First-principles data

With PBE0, we obtain for Br3Mo in Pmmn a calculated bandgap of 3.72 eV.
Calculations on Ag3RhSn4Sr2 in P-4m2 with r²SCAN yield a Sr 4d PDOS at EF (states/eV/Sr atom) of 0.46, a Rh 4d PDOS at EF (states/eV/Rh atom) of 0.94, an Ag 4d PDOS at EF (states/eV/Ag atom) of 0.072, a Sn 5s PDOS at EF (states/eV/Sn atom) of 0.066 and a Sn 5p PDOS at EF (states/eV/Sn atom) of 0.51.
With r²SCAN, we obtain for CrMg5Se6 in C2/m an energy above the hull (EAH) of 45 meV atom⁻¹, an atomisation energy per atom of 3.57 eV per atom and a crystal density of 4.41 g/cm^3.
Calculations on CaCuLaTe3 in Cmcm with r2SCAN+rVV10 yield a VB1–VB2 splitting of 0.00 eV.
Calculations on EuI4K2 in Pbam with r2SCAN+rVV10 yield an abs(CQ) for Eu of 113 MHz and a highest ν_NQR(Eu) of 31.3 MHz.
With r2SCAN+rVV10, we obtain for S2SnSr in Pmn2_1 a band gap pressure coefficient of -83.5 meV/GPa, a calculated hydrostatic deformation potential of the gap (dE_g/dlnV) of 4.01 eV, a calculated volume deformation potential of the minimum direct band gap of 4.17 eV and a bulk modulus under hydrostatic loading of 48.1 GPa.
With G0W0 from HSE06, we obtain for FeMg2O4 in Cmmm a spin-conserving Eg^dir (G0W0/HSE06) of 3.44 eV, a CBM exchange splitting (G0W0, HSE06 starting point) of 0.00 eV, a bandgap from single-shot GW on top of HSE06 of 3.38 eV and a VBM exchange splitting ΔEex (G₀W₀/HSE06) of 0.00 eV.
With r²SCAN, we obtain for Ge3In6La7Rh5 in P-6 a number of electrons in occupied 5s states per In atom of 1.2, an indium 5s band centre (filled states only, Fermi level at zero) of -5.51 eV, a number of electrons in occupied 5p states per In atom of 2.0, an indium 5p band centre (filled states only, Fermi level at zero) of -2.24 eV, a number of electrons in occupied 4s states per Ge atom of 1.3 and a germanium 4s band centre (filled states only, Fermi level at zero) of -8.39 eV.